Computed values

We ran r2SCAN+rVV10 on NdW$_{6}$Te$_{8}$ (R$\bar{3}$) and found that its unit cell volume (hexagonal axes, 45 atoms) is 1124 Å³.
We ran LDA on chalcopyrite AgGaS2 (I-42d) and found that its unit cell volume is 325.2 Å³, its number of formula units Z is 4 and its volume per atom is 20.32 Å³.
We ran LDA on FeRh3Bi12 (R-3) and found that its unit cell volume (hexagonal axes, 48 atoms) is 1286 Å³.
We ran HSE06 on ScAlN$_{2}$ (P4/nmm) and found that its unit cell volume is 79.62 Å³ and its number of formula units Z is 2.
We ran PBEsol on HgIn$_{2}$GeP$_{4}$ (P$\bar{4}$2m) and found that its unit cell volume is 190.1 Å³ and its number of atoms in the cell is 8.
When Ba2SrZn (P4mm) is calculated with vdW-DF3-opt2, the unit cell volume (4 atoms) is 172.2 Å³ and the volume per atom is 43.04 Å³.
When SmCu₄Ag (F4̄3m) is calculated with r2SCAN, the unit cell volume (24 atoms) is 363.6 Å³.
When ordered Sr$_{0.5}$Ca$_{0.5}$Au (Fm$\bar{3}$m) is calculated with LDA, the unit cell volume is 379.0 Å³, the number of atoms in the cell is 16 and the volume per atom is 23.69 Å³.
When Zn$_{7}$S$_{6}$Se (R3m) is calculated with r2SCAN+D3(BJ), the unit cell volume (hexagonal axes, Z = 3) is 827.7 Å³.
When La$_{4}$In$_{3}$ (R$\bar{3}$) is calculated with r2SCAN, the unit cell volume (hexagonal axes) is 1320 Å³ and the number of atoms in the cell is 42.
We ran r2SCAN on Mg$_{2}$AlCSb (P4/mmm) and found that its unit cell volume is 82.40 Å³, its number of formula units Z is 1 and its volume per atom is 16.48 Å³.
We ran PET-OMat-S (machine-learned potential) on Ta$_{2}$NbCN$_{2}$ (P$\bar{6}$m2) and found that its unit cell volume is 67.16 Å³ and its number of formula units Z is 1.